Computed values

| Crystal | Symmetry | Functional | Result |
|---|---|---|---|
| orthorhombic Ta3W2Mo | No. 65 | HISS | unit-cell volume (Z = 2) 200.0 Å³ |
| CaIrPtSi2 | P4/nmm | HSE06 | unit cell volume 169.3 Å³; number of formula units Z 2 |
| trigonal NaCu4S4 | No. 164 | PBEsol | unit cell volume 147.2 Å³; number of formula units Z 1 |
| tetragonal Sc4Si2N | No. 139 | r2SCAN | unit-cell volume 252.6 Å³; number of atoms in the cell 14 |